Calculated properties

PET-OMat-S (machine-learned potential) run on orthorhombic MgPd2 [No. 62] finished: conventional cell volume (12 atoms) = 189.2 Å³
DFT (r2SCAN) run on cubic Fe3Ni2Pd6Si2 [No. 217] finished: conventional cell volume = 685.9 Å³, number of formula units Z = 4
r2SCAN+rVV10 run on rhombohedral KSbTe2 [No. 166] finished: conventional cell volume (hexagonal axes) = 420.6 Å³, number of formula units Z = 3
r2SCAN+rVV10 run on orthorhombic SrNi2Ga2 [No. 70] finished: conventional cell volume (Z = 8) = 734.2 Å³
DFT (r2SCAN) run on monoclinic BeV2O6 [No. 15] finished: conventional cell volume = 541.4 Å³, number of formula units Z = 4, volume per atom = 15.04 Å³
DFT (r2SCAN) run on monoclinic Li8Zr7N12 [No. 12] finished: conventional cell volume = 584.8 Å³, number of formula units Z = 2
DFT (PBEsol) run on rhombohedral RuNi2Ge4 [No. 166] finished: conventional cell volume (hexagonal axes, Z = 3) = 310.5 Å³
DFT (r2SCAN) run on tetragonal TiGa2Si [No. 139] finished: conventional cell volume (8 atoms) = 118.6 Å³
DFT (r2SCAN) run on orthorhombic CaMnOS [No. 36] (remark: not the ground state) finished: conventional cell volume = 294.4 Å³, number of atoms in the cell = 16
DFT-LDA run on cubic FeCo2Pb [No. 225] finished: conventional cell volume (16 atoms) = 209.1 Å³, volume per atom = 13.07 Å³
DFT (r2SCAN) run on tetragonal CeNiRhSi2 [No. 129] finished: conventional cell volume = 159.8 Å³, number of atoms in the cell = 10
DFT (r2SCAN) run on monoclinic Ta5Ge [No. 10] finished: conventional cell volume = 526.8 Å³, number of formula units Z = 5, volume per atom = 17.56 Å³